First-principles data

| Compound | Symmetry | System | Method | Result |
|---|---|---|---|---|
| Y6Zn5Ga | No. 65 | - | DFT (r2SCAN) | convex hull distance ΔE_hull 11 meV per atom; E_coh 3.35 eV atom⁻¹; DOS at EF 0.86 per eV per atom; bare linear specific-heat coefficient γb 24.2 mJ/(mol K²); ρ_calc 5.68 g/cc |
| Mo2Pd5Pt5 | No. 12 | - | DFT (r2SCAN) | convex hull distance ΔE_hull 26 meV per atom; E_coh 5.20 eV atom⁻¹; DOS at EF 0.80 per eV per atom; bare linear specific-heat coefficient γb 22.7 mJ/(mol K²); ρ_calc 15.62 g/cc; formation energy E_f calculated with spin–orbit coupling (SOC) -0.186 eV atom⁻¹ |
| Sc2ZrPd3 | Cmmm | - | DFT (r2SCAN) | convex hull distance ΔE_hull 39 meV per atom; E_coh 5.13 eV atom⁻¹; DOS at EF 0.81 per eV per atom; bare linear specific-heat coefficient γb 11.40 mJ/(mol K²); ρ_calc 7.63 g/cc |
| (101)-oriented PrFe2Si2 surface | No. 139 | 3.6-Å-thick slab | PBEsol+DMFT | Sommerfeld coefficient 6.200 mJ/(mol K²) |